First-principles data

Electrons as charge carriers in C1 Cl4 Cu1 Ga1 O1 [P-1, #2] was studied in HSE06 with spin–orbit coupling, where its S (600 K, doping 1e+18 cm⁻³) equals -695 μV/K, its S (600 K, doping 1e+19 cm⁻³) equals -497 μV/K, its S (600 K, doping 1e+20 cm⁻³) equals -301 μV/K and its S (600 K, doping 1e+21 cm⁻³) equals -117 μV/K. GaAlN2 [Pmc21] was studied in DFT-r2SCAN, where its single-crystal elastic constant C44 equals 108 GPa, its single-crystal elastic constant C55 equals 107 GPa and its single-crystal elastic constant C66 equals 123 GPa. tungsten digermanide (WGe2) [Pnma, #62] was studied in DFT-r2SCAN, where its real relative permittivity (n² − k²) at 633 nm equals 22 and its imaginary part of the dielectric constant at a wavelength of 633 nm equals 10. Ca2 In3 Pt2 [C2/m, #12] was studied in DFT-r2SCAN, where its unscreened free-carrier plasma energy ħω_p equals 4.38 eV, its minimum Drude plasma frequency over polarization directions equals 3.61 eV, its energy of the lowest plasmon mode equals 11.53 eV, its −ε1/ε2 at 633 nm equals 0.39, its solar energy absorption of an opaque layer equals 39 % and its visible light transmittance of a 10 nm film equals 30 %. Within r²SCAN shifted to the HSE06 gap, Am1 H3 O3 [P63/m, #176] is found to have a refractive index at 589 nm (E ⊥ c) of 1.79 and a refractive index along the c axis at 589 nm of 1.93. Within r²SCAN+rVV10, CsTl2U3Se8 [Cm] is found to have an average QTAIM atomic volume of Cs of 39.8 Å3, an average QTAIM atomic volume of Tl of 37.5 Å3, an average QTAIM atomic volume of U of 20.7 Å3 and an average QTAIM atomic volume of Se of 37.8 Å3. Within DFT-r2SCAN, Rh2 Ta1 Y1 [P4/mmm, #123] is found to have an Im ε_inter at ħω = 3 eV of 13 and an Im ε_inter at ħω = 5 eV of 13. Within the study of a defect (r²SCAN+rVV10, along one configuration coordinate), Ni on Cu's site in CuGaTeSe [I212121] is found to have a room-temperature linewidth of the acceptor emission band of 0.17 eV. As4 F18 Fe1 [P21/c, #14] was studied in r²SCAN+U+rVV10, where its Vzz(Fe) equals 20.5 ×10²¹ V/m² and its EFG asymmetry parameter η at the Fe site equals 0.09. C1 F1 O3 Rb1 Sr1 [P-6m2, #187] was studied in DFT-r2SCAN (remark: signs depend on the cell's orientation), where its ionic contribution to the Pockels coefficient r22 equals -1.89 pm/V. A slab model of the (010) surface of Mg2 Si1 Zn1 (around 8 Å in thickness, indices relative to the ordered structure's axes) was studied in DFT-PBEsol, where its electron work function equals 4.06 eV. Within DFT-r2SCAN, As1 Ge2 La4 [I-42d, #122] is found to have a PDOS(EF) of lanthanum 5d orbitals per eV per atom of La of 1.25, a PDOS(EF) of lanthanum 4f orbitals per eV per atom of La of 0.10, a PDOS(EF) of germanium 4s orbitals per eV per atom of Ge of 0.009, a PDOS(EF) of germanium 4p orbitals per eV per atom of Ge of 0.14, a PDOS(EF) of arsenic 4s orbitals per eV per atom of As of 0.010 and a PDOS(EF) of arsenic 4p orbitals per eV per atom of As of 0.087.